AsTeSe₂ (P1), (1̄11) surface by r²SCAN+rVV10 => surface energy σ 0.15 J m-2